DFT results

Experiment gives Sb2Se3 (orthorhombic, Pnma) a density of 5.81 g/cm³. With DFT-r2SCAN, we obtain for diantimony triselenide (Sb2Se3) (R-3c, rhombohedral) a ρ of 5.124 g/cm3, a mean nearest-neighbour distance of 2.741 Å, a cell length a of 7.510 Å, a lattice constant c of 19.13 Å and an average of the 6 shortest interatomic distances from the Sb site of 2.910 Å. With DFT-r2SCAN, we obtain for Ag2MnGeS4 (I-42m, tetragonal) a mean atoms-in-molecules (AIM) charge on Ag of 0.44 e, a mean atoms-in-molecules (AIM) charge on Mn of 1.24 e, a mean atoms-in-molecules (AIM) charge on Ge of 1.43 e and a mean atoms-in-molecules (AIM) charge on S of -0.89 e. Calculations on Pb4SSe2Te (R3m, rhombohedral) (ordering with R3m symmetry, 30% of pairs unlike) with DFT-HSE06 yield an E_form of -0.55 eV per atom. Calculations on MoCo2Zn2 (Cmmm, orthorhombic) with DFT-r2SCAN yield a maximum sphere-projected spin moment of 1.43 Bohr magnetons. With DFT-r2SCAN, we obtain for the point defect Ca_Ba (next to 6 Au and 12 Pt) in Ba2Pt5Au5 (Pmmm, orthorhombic) (sublattice concentration 1/4) a DOS near EF (about ±0.4 eV) of 0.439 states/eV per atom. Calculations on YSc2RhAl3Si2 (Amm2, orthorhombic) with DFT-r2SCAN yield a compression modulus of 113 GPa. With r²SCAN with HSE06 band edges, we obtain for the largely disordered Y3Rh/amorphous hafnium oxide interface, with 2 O/nm² at the interface (remark: a learned potential made the glass; doubtful) a φBp of 4.617 eV. With DFT-PBEsol, we obtain for Mn2FeGa (F-43m, cubic) (-3% biaxial (001) strain at constant perpendicular cell length) (remark: doubtful; without LO-TO splitting) a highest-frequency Γ mode without LO–TO splitting of 312 cm-1. Calculations on CrTiN2 (R-3m, rhombohedral) with DFT-r2SCAN yield a CIELAB lightness L* of 63, an a* of 9, a b* value of -2 and a CIELAB chroma C* of 9. With DD-r²SCANH, we obtain for orthorhombic yttrium indate (biaxial ε∥ = +0.8%, (010) plane) a calculated minimum vertical band gap of 5.274 eV. Calculations on the point defect H_i in CdZnSe2 (P-4m2, tetragonal) (Δμ at the growth limit of lowest defect ΔHf) with r²SCAN+rVV10 with HSE06 band edges yield a defect formation energy ΔHD,q (q = +1, EF = EV) of 0.78 eV and a defect formation energy ΔHD,q (q = -1, EF = EV) of 3.70 eV. Calculations on FeAlCrO4 (Imma, orthorhombic) with DFT-HSE06 yield a calculated minimum vertical gap between the valence and conduction bands of 2.99 eV, a ρ of 4.70 g/cm3 and a decomposition energy (negative if stable) of -1 meV/atom. Calculations on K2AgAuH6 (I4/mmm, tetragonal) with DFT-r2SCAN yield an average volume per atom of 14.3 Å^3/atom. With DFT-r2SCAN, we obtain for CsCrOsO6 (P312) a mean atoms-in-molecules (AIM) charge on Cs of 0.93 e, a mean atoms-in-molecules (AIM) charge on Cr of 1.98 e, a mean atoms-in-molecules (AIM) charge on Os of 2.81 e and a mean atoms-in-molecules (AIM) charge on O of -0.95 e. Calculations on CuAt2O6 (P21, monoclinic) with r²SCAN+U yield a minimum Cu–O interatomic distance of 1.94 Å and a minimum At–O interatomic distance of 1.95 Å. With DFT-HSE06, we obtain for Ba3Gd2W2O12 (Pn-3m, cubic) a calculated band gap Eg of 3.84 eV. With r²SCAN+rVV10, we obtain for LaInBi2 (P4/mmm) a bulk resistivity times mean free path along the axis where the product is largest of 24.0 ×10⁻¹⁶ Ω m². Calculations on the point defect Se_S in MgCd2Se2S (Cmc21, orthorhombic) (Δμ at the growth limit of lowest defect ΔHf) with r²SCAN+rVV10 with HSE06 band edges (remark: Its formation energy is below zero at every Fermi level, so either the crystal takes up this defect in bulk, or a competing phase that would limit it isn't listed) yield a defect formation energy ΔHD,q (q = 0, EF = EV) of -0.22 eV. With RPA+ on HSE06's orbitals, we obtain for S migration by the interstitial mechanism in BAs (zinc-blende, charge 0) (remark: this method missed its lab check) an Em (3D) of 1.11 eV. Calculations on W2Re2S5Te3 (P3m1, trigonal) (biaxial ε∥ = +2%, (0001) plane) with HSE06+D3(BJ) yield a calculated band gap Eg of 0.00 eV. With r²SCAN+rVV10, we obtain for the (010) facet of Sr2PdSb2 (C2/m, monoclinic) (Sr2PdSb2-terminated, with Sr2PdSb2 beneath) a surface energy of 0.96 J m-2. Calculations on potassium lead chloride (KPb2Cl5) (P21/c, monoclinic) with r²SCAN+rVV10 yield a minimum Pb–Cl interatomic distance of 2.84 Å and a minimum K–Cl interatomic distance of 3.15 Å. With SG4, we obtain for TaVB4 (Pmma) an average volume per atom of 8.4 Å^3/atom. With r²SCAN+U, we obtain for Co2FeGeO6 (R3) a net spin moment of 0.00 Bohr magnetons per atom.